- Sr(10-10)/hexagonal GaN(10-10) junction: r2SCAN+rVV10 shortest nearest-neighbour distance across the interface 2.42 angstrom, interface dipole barrier -1.84 eV
- kyanite-type Al2GeO5, N_{O}, 2i position, fractional coordinates 0.25, 0.51, 0.73: r2SCAN with HSE06 band edges (remark: further charges may be stable) no. of unpaired e⁻ (charge 0) 1, no. of unpaired e⁻ (charge -1) 0.00
- CoF3 in C222: r2SCAN+U density-of-states mass of conduction electrons 33 m₀, 300 K effective density of conduction-band states NC 4.7e+21 per cm³, energy separation to the next conduction band of the same spin 0.00 eV, hole effective mass mp* 12 m₀, density of states effective mass of holes 12 m₀, effective density of states for holes at T = 300 K 1e+21 per cm³
- Ni(001) bonded to zircon-type YVO4(100): r2SCAN+rVV10 (remark: this method failed a lab check: a work of adhesion's change between two substrates) W_sep 1.15 J/m2, work of adhesion Wad (at most 2γ_metal) 1.15 J/m2, Young contact angle θY 127 deg
- Sc6NiZn5 in Cmmm: r2SCAN main component Vzz of the EFG tensor at Ni -0.99 ×10²¹ V/m², ηQ(Ni) 0.14, magnitude of the Ni quadrupole coupling constant 3.86 MHz, highest Ni NQR frequency 1.94 MHz
- Cs2NaPuBr5 in Cmc21: r2SCAN+U distance to the convex hull 17 meV atom⁻¹, calculated density 4.44 g/cm^3
- Y2CuZn5 in Cmcm: r2SCAN calculated band gap Eg 0.00 eV
- LiNbO3-type MgSnO3, V_{O}: HSE06 (remark: further charges may be stable) charge-state transition level (+2/+1) referenced to the VBM 2.66 eV, charge-state transition level (+2/+1) under the CBM 1.48 eV, charge-state transition level (+1/0) referenced to the VBM 2.85 eV, charge-state transition level (+1/0) under the CBM 1.29 eV
- pabstite (BaSnSi3O9), at 300 kelvin: r2SCAN third-order anharmonic force in classically sampled thermal configurations as a percent of the harmonic force 13, 4ph percentage of the scattering rate of heat-carrying modes 7, percentage of lattice thermal conductivity from wave-like tunnelling 11
- NaCeSe2 in R-3m: r2SCAN+rVV10 CBM effective mass 7.70 m₀
- Sr3La3MgTe8 in R-3m: r2SCAN+rVV10 magnitude of the La quadrupole coupling constant 15.6 MHz, highest La NQR frequency 3.09 MHz, main component Vzz of the EFG tensor at Mg -0.07 ×10²¹ V/m², ηQ(Mg) 0.00, magnitude of the Mg quadrupole coupling constant 0.330 MHz, highest Mg NQR frequency 0.099 MHz
- Ti4TaAl5 in P4/mmm: PBEsol+DMFT largest paramagnetic-state d-shell local moment at long times 0.309 μ_B, largest instantaneous d-shell magnetic moment 1.664 μ_B, m*/m_band 1.260
- HfZrAuIn in P4mm: r2SCAN calculated band gap Eg 0.00 eV
- C15H8BrCl2FO in Pc: r2SCAN+rVV10 volume 12.3 Å3/atom
- Fe4InSb12 in Im-3, 121Sb Mössbauer spectrum: r2SCAN chemical isomer shift of antimony with respect to InSb -0.86 mm/s, nuclear quadrupole coupling constant of antimony 8.24 mm/s, main component Vzz of the EFG tensor at Sb -18.8 ×10²¹ V/m², ηQ(Sb) 0.62
- Sn3Ge in P-4m2, dilute Zr dopant: r2SCAN (remark: it replaces Sn; with a chemical potential of 0.0 eV for the replaced atom) solution energy E_sol (elemental solute reference) 1.05 eV
- MgMoO4 in I41/amd: r2SCAN directionally averaged hole effective mass (harmonic mean) 4.122 m₀
- Sc8RuZn2 in C2/m: r2SCAN elastic stiffness C46 1.9 GPa
- LiCaCoH6, (110) film, about 9 Å thick, with Br for the outermost H: PBEsol (remark: doubtful) spin polarization near the Fermi level 2.76 %, maximum spin magnetic moment on a single atom 0.411 μ_B
- ScPtGaGe in Amm2: r2SCAN bare conduction-electron plasma energy Ep 3.75 eV, lowest bare plasma energy over all polarisations 3.39 eV, lowest bulk plasmon energy 16.31 eV, solar absorptance αs (opaque) 45 %, fraction of daylight transmitted by a 10-nm-thick film 22 %, spectral width of the hyperbolic regime 0.00 eV
- Zr(H2PO4)(PO4)·2H2O in P21: r2SCAN+rVV10 and r2SCAN elastic stiffness C44 5.3 GPa, elastic stiffness C55 10.2 GPa, elastic stiffness C66 13.7 GPa, elastic stiffness C15 3.7 GPa, elastic stiffness C25 6.9 GPa, elastic stiffness C35 1.2 GPa
- InGa4P2As3 in R3m, (0001) in-plane biaxial strain of -1.2%: PBEsol E_strain 3.315 meV atom⁻¹, average in-plane stress (tensile positive) -1.991 GPa
- CsMgH3 in R-3m, H_{i}, μi fixed by the host's decomposition phases: r2SCAN with HSE06 band edges formation energy in the +1 charge state with the Fermi level at the valence band maximum -1.03 eV, formation energy in the 0 charge state with the Fermi level at the valence band maximum 1.59 eV, formation energy in the -1 charge state with the Fermi level at the valence band maximum 4.49 eV
- C6H8Br2HgN2 in P-1: r2SCAN+rVV10 N 2p PDOS per atom integrated over occupied states 3.5, N 2p-band center vs. VBM (occupied states) -3.79 eV, H 1s PDOS per atom integrated over occupied states 0.7, H 1s-band center vs. VBM (occupied states) -4.97 eV, Hg 5d PDOS per atom integrated over occupied states 9.9, Hg 5d-band center vs. VBM (occupied states) -5.53 eV
- Mo2CrIr5 in Amm2: r2SCAN Mo 4d projected DOS at the Fermi level (states/eV per Mo atom) 0.71, Cr 3d projected DOS at the Fermi level (states/eV per Cr atom) 0.76, Ir 5d projected DOS at the Fermi level (states/eV per Ir atom) 0.47
- Ga8Se9 in P3m1: HSE06 calculated band gap Eg 1.53 eV
- LaCo2Ga3 in Cmcm: r2SCAN ρλ product along the least favorable axis 54.6 ×10⁻¹⁶ Ω m²
- Nb7O17 in C2/c: r2SCAN volume 12.1 Å3/atom
- KNa2PrCl6 in R3: r2SCAN+rVV10 Na–Cl nearest-neighbor distance 2.72 angstrom, Pr–Cl nearest-neighbor distance 2.77 angstrom, K–Cl nearest-neighbor distance 3.03 angstrom
- ZrTi in Pmc21: r2SCAN ρλ product along the least favorable axis 50.9 ×10⁻¹⁶ Ω m²
- Y2Zr24O51 in Pmm2: r2SCAN volume 11.5 Å3/atom
- TlPtH2Cl8 in C2/m: r2SCAN+rVV10 CBM effective mass 9.80 m₀